[r²SCAN] hexagonal Tl3AsO4 [P6_3]: frequency of the highest polar LO mode = 811 cm^-1
[r²SCAN] trigonal SrPtTeO6 [P312], at 300 K: cubic anharmonicity of the forces at classical thermal amplitudes as a percentage of the harmonic term = 13, 100 × τ_4ph⁻¹/τ_total⁻¹ for heat-carrying modes = 5, percentage of κ_lat carried by phonon coherences = 1
[r²SCAN] monoclinic Sb2SO6 [C2/c], -2.25% biaxial strain in the (010) plane, other dimensions held: lowest zone-center optical phonon frequency (negative if imaginary) = 51.75 cm^-1, mean electronic dielectric constant ε_∞ = 4.103, n_∞ (orientational average) = 2.026
[r²SCAN] CsKNa2Li12Si4O16 [I4/m]: mean on-site interatomic force constant (IFC) for Cs = 66 N/m, mean on-site interatomic force constant (IFC) for K = 66 N/m, mean on-site interatomic force constant (IFC) for Na = 51 N/m, mean on-site interatomic force constant (IFC) for Li = 80 N/m, mean on-site interatomic force constant (IFC) for Si = 745 N/m, mean on-site interatomic force constant (IFC) for O = 263 N/m